Simulation summary

GW (G0W0@r2SCAN) gives YB3O6 [Ibam] a calculated smallest direct gap of 8.51 eV, a Z factor at the valence band edge of 0.81, a quasiparticle renormalization factor Z at the CBM of 0.86, a calculated electronic band gap Eg with SOC included of 8.24 eV and a calculated lowest direct energy gap with spin–orbit effects of 8.51 eV. DFT (r2SCAN) predicts that the Rh2Sn–AlGaN2(0001) interface has an interfacial energy of 1.78 J m-2. DFT (r2SCAN) gives MoInO4 [Cmmm] a net magnetization of 0.2 μ_B/atom. DFT (r2SCAN) predicts that K2Cd(CO3)2 [R-3m] has a phonon contribution to the Helmholtz free energy (T = 50 K) of 88 meV/atom, a phonon contribution to the Helmholtz free energy (T = 100 K) of 86 meV/atom, a phonon contribution to the Helmholtz free energy (T = 200 K) of 73 meV/atom, a phonon contribution to the Helmholtz free energy (T = 298 K) of 53 meV/atom, a phonon contribution to the Helmholtz free energy (T = 600 K) of -40 meV/atom and a phonon contribution to the Helmholtz free energy (T = 1000 K) of -215 meV/atom. DFT (r2SCAN) gives BaLaAg2 [Pmn21] an enthalpy of formation of -0.2 eV/atom. DFT (r2SCAN) gives LaAu2Ge2 [P4/nmm] an imaginary part of the interband dielectric function at 0.5 eV of 68, an imaginary part of the interband dielectric function at 0.75 eV of 42, an imaginary part of the interband dielectric function at 1 eV of 32, an imaginary part of the interband dielectric function at 1.25 eV of 20, an imaginary part of the interband dielectric function at 1.5 eV of 17 and an imaginary part of the interband dielectric function at 2 eV of 22. DFT (PBEsol) predicts that Hf3TiO8 [C2/m] ((001) in-plane biaxial strain of -1.6%) has a total energy per atom referenced to zero strain of 5.871 meV/atom and an average of the two in-plane principal stresses (tension taken as positive) of -4.921 GPa. DFT (r2SCAN) gives Y2PdGe [Amm2] an elastic constant C11 of 128 GPa, an elastic constant C12 of 75.8 GPa, an elastic constant C13 of 64.0 GPa, an elastic constant C22 of 127 GPa, an elastic constant C23 of 52.4 GPa and an elastic constant C33 of 140 GPa.